C16H20S2 (P-1, No. 2) was studied in r2SCAN+D3(BJ) (remark: without LO-TO splitting), where its highest Γ-point phonon frequency equals 3206 cm⁻¹.
C34H42N6NiS4 (P-1, No. 2) (pressure: 1.5 GPa) was studied in rVV10 (remark: doubtful: the cell isn't fully relaxed; without LO-TO splitting), where its highest Γ-point phonon frequency equals 3162 cm⁻¹.
Sb8Se9S3 (P-1, No. 2) was studied in r2SCAN+rVV10 (remark: without LO-TO splitting), where its highest Γ-point phonon frequency equals 317 cm⁻¹.
BaPb2MgO (P4/mmm, No. 123) was studied in DFT-LDA (remark: without LO-TO splitting), where its highest Γ-point phonon frequency equals 340 cm⁻¹.
Zn3Hg2STe4 (R3m, No. 160) was studied in Stillinger-Weber (force field) (remark: without LO-TO splitting), where its highest Γ-point phonon frequency equals 385 cm⁻¹.
Mn6N (P-31m, No. 162) ((0001) in-plane biaxial strain of +1.6%, no out-of-plane cell relaxation) was studied in SevenNet-l3i5 (machine-learned potential) (remark: without LO-TO splitting), where its highest Γ-point phonon frequency equals 713 cm⁻¹.
Within HSE06+D3(BJ), Si2STeSe2 (Cm, No. 8) (remark: without LO-TO splitting) is found to have a highest Γ-point phonon frequency of 562 cm⁻¹.
Within r²SCAN, CaMgZnF6 (P-31c, No. 163) (remark: without LO-TO splitting) is found to have a highest Γ-point phonon frequency of 527 cm⁻¹.